Computed values

Crystal	Symmetry	Case	Functional	Remark	Result
scandium titanium bismuth antimonide (Sc$_{2}$Ti$_{2}$BiSb)	I4mm	-	TM	-	density of states N(E) averaged over approximately E$_{F}$ ± 0.2 eV 1.097 states/eV per atom
trigonal BaSi$_{2}$	-	+0.75% (11-20) biaxial strain	r2SCAN+D3(BJ)	-	density of states N(E) averaged over approximately E$_{F}$ ± 0.2 eV 0.276 states/eV per atom; mean Fermi velocity ⟨v$_{F}$⟩ 5.777 10⁵ m/s
MgHf3C	Pm-3m	-	SCAN	-	density of states N(E) averaged over approximately E$_{F}$ ± 0.2 eV 0.407 states/eV per atom
magnesium nickel gallium oxide (Mg$_{2}$NiGaO$_{6}$)	R3	-1% (0001) biaxial strain	vdW-DF2	-	density of states N(E) averaged over approximately E$_{F}$ ± 0.2 eV 0.574 states/eV per atom; spin polarization P close to the Fermi level -77.65 %; largest single-site spin moment (m$_{max}$) 0.198 μB
Ta-Al compound Ta$_{2}$Al$_{3}$	Cmcm	-	OFR2	-	density of states N(E) averaged over approximately E$_{F}$ ± 0.2 eV 0.576 states/eV per atom
Ni-Cu-Au compound Ni$_{2}$Cu$_{3}$Au$_{3}$	P2/m	in the Pt$_{2}$Cu$_{3}$Au$_{3}$ lattice	vdW-DF-cx	-	density of states N(E) averaged over approximately E$_{F}$ ± 0.2 eV 0.685 states/eV per atom; spin polarization P close to the Fermi level -29.80 %; largest single-site spin moment (m$_{max}$) 0.316 μB
Hf-V-Zn compound Hf$_{2}$VZn	P4/mmm	(110) facet, film thickness 6.9 Å	DFT (r2SCAN)	-	density of states N(E) averaged over approximately E$_{F}$ ± 0.2 eV 0.789 states/eV per atom; spin polarization P close to the Fermi level -29.81 %; largest single-site spin moment (m$_{max}$) 2.486 μB
La-Ag-Pt compound LaAg$_{2}$Pt$_{3}$	Cmmm	in the LaRh$_{2}$Pt$_{3}$ lattice	hybrid DFT (HSE06)	-	density of states N(E) averaged over approximately E$_{F}$ ± 0.2 eV 0.333 states/eV per atom
Mg-Ni-Au compound Mg$_{4}$NiAu$_{2}$	R-3m	(10-10) facet, film thickness 5.2 Å	r2SCAN+rVV10	-	density of states N(E) averaged over approximately E$_{F}$ ± 0.2 eV 0.452 states/eV per atom
Ti-Hf compound Ti$_{5}$Hf	Amm2	in the Ti$_{5}$Ta lattice	DFT (r2SCAN)	-	density of states N(E) averaged over approximately E$_{F}$ ± 0.2 eV 0.974 states/eV per atom
Ta-Ni compound TaNi$_{7}$	I4/mmm	-	DFT (r2SCAN)	-	density of states N(E) averaged over approximately E$_{F}$ ± 0.2 eV 1.069 states/eV per atom
TiTeSe$_{2}$	Pm	-	HSE06+D3(BJ)	doubtful: the average over energy may be far from the value at the Fermi level itself, and can even change the other way	density of states N(E) averaged over approximately E$_{F}$ ± 0.2 eV 0.097 states/eV per atom
scandium tin antimonide (Sc$_{2}$SnSb)	R-3m	-	OFR2	-	density of states N(E) averaged over approximately E$_{F}$ ± 0.2 eV 0.431 states/eV per atom; mean Fermi velocity ⟨v$_{F}$⟩ 5.474 10⁵ m/s
aluminum phosphide (AlP$_{2}$)	P6/mmm	-	DFT (PBEsol)	-	density of states N(E) averaged over approximately E$_{F}$ ± 0.2 eV 0.415 states/eV per atom; mean Fermi velocity ⟨v$_{F}$⟩ 11.65 10⁵ m/s
gold indium gallium antimonide (Au$_{3}$InGaSb)	P2$_{1}$/m	(100) facet, film thickness 7.7 Å	DFT (PBEsol)	doubtful	density of states N(E) averaged over approximately E$_{F}$ ± 0.2 eV 0.462 states/eV per atom
calcium magnesium gold silicide (CaMgAu$_{2}$Si$_{2}$)	P-3m1	-	mBEEF	-	density of states N(E) averaged over approximately E$_{F}$ ± 0.2 eV 0.309 states/eV per atom